DFT results

At the r2SCAN level, Nd3As2Se (Immm) shows a volume of the unit cell of 326.6 Å³, a number of formula units Z of 2 and a volume per atom of 27.22 Å³.
According to r2SCAN, Li₂Sr₂Nb₃O₁₀ (No. 139) has a volume of the unit cell (Z = 2) of 414.8 Å³.
At the HSE06+D3 level, thionyl fluoride (No. 31) shows a volume of the unit cell (Z = 2) of 138.2 Å³ and a volume per atom of 17.27 Å³.
According to r2SCAN, Sr₂ScOsO₆ (No. 87) has a volume of the unit cell (40 atoms) of 511.2 Å³.
At the PBEsol level, B2 WMo (No. 221) shows a volume of the unit cell (2 atoms) of 31.04 Å³.
According to PBE, Pt₂Ni₂GeSi (No. 187) has a volume of the unit cell of 79.99 Å³, a number of atoms in the cell of 6 and a volume per atom of 13.33 Å³.
According to PBEsol, Ga₃AlNSb₃ (No. 160) has a volume of the unit cell (hexagonal axes) of 586.5 Å³, a number of formula units Z of 3 and a volume per atom of 24.44 Å³.
According to PBEsol, HfTiSi₂ (No. 26) has a volume of the unit cell of 125.4 Å³ and a number of formula units Z of 2.
According to r2SCAN, BiIr₂O₆ (No. 162) has a volume of the unit cell (Z = 1) of 115.6 Å³.
According to PET-OMat-S (machine-learned potential), 3R-silver indium oxide has a volume of the unit cell (hexagonal axes, Z = 3) of 184.6 Å³.
At the r2SCAN level, barium zincate (No. 166) shows a volume of the unit cell (hexagonal axes) of 267.0 Å³ and a number of formula units Z of 3.
According to PBEsol, LiHBrI (No. 6) has a volume of the unit cell (Z = 1) of 103.0 Å³.
According to LDA, TaNTe (P4/nmm) has a volume of the unit cell of 107.1 Å³ and a number of formula units Z of 2.
According to r2SCAN, V₂MnPd₉ (No. 123) has a volume of the unit cell of 175.5 Å³, a number of atoms in the cell of 12 and a volume per atom of 14.63 Å³.
At the PET-OMat-S (machine-learned potential) level, NiRh₅ (No. 187) shows a volume of the unit cell (6 atoms) of 81.98 Å³.
At the PBEsol level, TaCu5 (Cmmm) shows a volume of the unit cell (12 atoms) of 150.7 Å³ and a volume per atom of 12.56 Å³.
At the r2SCAN level, MgYAu₂ (No. 194) shows a volume of the unit cell of 168.4 Å³ and a number of atoms in the cell of 8.
At the PBEsol level, boron suboxide (No. 166) shows a volume of the unit cell (hexagonal axes) of 305.8 Å³, a number of atoms in the cell of 42 and a volume per atom of 7.280 Å³.
At the PBEsol level, BaScIrO₆ (No. 149) shows a volume of the unit cell of 137.7 Å³ and a number of formula units Z of 1.
According to HSE06, W₂CoPtSi₂ (No. 166) has a volume of the unit cell (hexagonal axes) of 286.5 Å³ and a number of atoms in the cell of 18.
At the r2SCAN+rVV10 level, Bi₂HgO₄ (No. 12) shows a volume of the unit cell (28 atoms) of 458.9 Å³.
According to r2SCAN+U, RbCrICl₂ (No. 132) has a volume of the unit cell (20 atoms) of 621.6 Å³.
According to r2SCAN, SrYIn₂ (No. 123) has a volume of the unit cell of 117.7 Å³ and a number of formula units Z of 1.
At the PBEsol+D3(BJ) level, BaZnC₂O₆ (No. 166) shows a volume of the unit cell (hexagonal axes) of 356.9 Å³ and a number of atoms in the cell of 30.
According to PBEsol, Ti₄V₂₀W₁₁Ag₅ (No. 123) has a volume of the unit cell (40 atoms) of 577.6 Å³.
According to r2SCAN, NdIr₂Ge₂ (No. 129) (remark: doubtful: the cell isn't fully relaxed) has a volume of the unit cell (Z = 2) of 183.1 Å³.
According to r2SCAN, Zn₃Mo₂N₄ (No. 156) has a volume of the unit cell of 101.3 Å³, a number of formula units Z of 1 and a volume per atom of 11.26 Å³.
At the r2SCAN level, LiMgCd3InO6 (C2) shows a volume of the unit cell (24 atoms) of 280.6 Å³ and a volume per atom of 11.69 Å³.
According to PET-OMAD-S+D3(BJ) (machine-learned potential), Zn₂SO (No. 115) has a volume of the unit cell of 59.13 Å³ and a number of atoms in the cell of 4.
According to PBEsol, cesium tin(IV) iodide (No. 225) has a volume of the unit cell (Z = 4) of 1543 Å³.
At the r2SCAN+rVV10 level, PbFCl-type calcium hydride chloride shows a volume of the unit cell of 98.28 Å³ and a number of formula units Z of 2.
According to rev-vdW-DF2, YCo₂SiSb (No. 107) has a volume of the unit cell of 167.2 Å³ and a number of atoms in the cell of 10.